When TaNbCrMn in P4mm is calculated with r2SCAN, the mean Bader charge (Ta) is 0.49 e, the mean Bader charge (Nb) is 0.56 e, the mean Bader charge (Cr) is -0.31 e and the mean Bader charge (Mn) is -0.73 e.
We ran r2SCAN+U on manganese dioxide in #84 and found that its elastic constant (C16) is -9.1 GPa.